Crystal, Symmetry, Functional, States at the Fermi level [per eV per atom]
rhombohedral Ga₆Ge₅, R3̄c, r2SCAN, 0.003
tetragonal Sn₂InBiTe₄, I4̄m2, r²SCAN+rVV10, 0.21
monoclinic Bi₂Pd₃Sr, C2/m, r2SCAN, 0.45
hexagonal Co₄GdB, P6/mmm, r2SCAN, 0.57